Formula; Symmetry; Method; Mean distance from Fe to its 12 nearest neighbours [Å]
NiPt6FeMn; Fmm2, #42; GGA-PBEsol; 2.659